DFT results

At the r2SCAN level, Ba2CaAu4Ga3 (space group P-4m2) shows a Fermi-level density of states g(EF) in the presence of SOC of 0.55 per eV per atom. At the r2SCAN level, ZrTa2N4 (space group Cmcm) shows an avg. Bader vol. (Zr) of 10.7 Å3, an avg. Bader vol. (Ta) of 10.2 Å3 and an avg. Bader vol. (N) of 11.8 Å3. At the r2SCAN level, the BaLaNb2O3N3(0 1 0) surface (space group Pc) shows a surface formation energy of 1.30 J m-2. At the PBEsol level, Ba5Sb2OSe (space group P4/mmm) shows an E_f of -1.60 eV per atom. At the PBE level, scheelite-type CaMoO4 (space group I4_1/a) shows a C33 of 110 GPa, a C44 of 30.1 GPa and a C66 of 36.9 GPa. As measured, it has a C33 of 126 GPa (single crystal, 293 K), a C44 of 36.9 GPa (single crystal, 293 K) and a C66 of 45 GPa (tetragonal 4/m, single crystal). At the r2SCAN level, Mg4ZrPt15 (space group P4/mmm) shows a DOS at EF of 0.82 per eV per atom. According to r2SCAN, the YMgNi4(3 1 1) surface (space group F-43m) (outermost layer half a layer of Ni, subsurface Mg) has a vacuum work function of 4.01 eV. At the r2SCAN+rVV10 level, Sr3Ce2ThAs6 (space group C2/m) shows a calculated direct band gap of 0.73 eV and a calculated band gap in the presence of spin-orbit coupling of 0.62 eV. At the r2SCAN level, La2TiTe (space group R-3m) (remark: not the ground state) shows a V/N of 33.2 Å³/atom. At the r2SCAN level, Sm2O2Te (space group I4/mmm) shows an in-plane (ab) electron effective mass of 2.0 m₀ and a conduction-band effective mass along c of 24 m₀. At the r2SCAN+rVV10 level, KHg2GaBr4 (space group Fddd) shows an avg. Bader vol. (K) of 23.8 Å3, an avg. Bader vol. (Hg) of 48.4 Å3, an avg. Bader vol. (Ga) of 12.2 Å3 and an avg. Bader vol. (Br) of 40.2 Å3. According to r2SCAN, Na2Hf2ZrS6 (space group C2/m) has an average Bader charge of Na of 0.87 e, an average Bader charge of Hf of 2.10 e, an average Bader charge of Zr of 2.00 e and an average Bader charge of S of -1.32 e.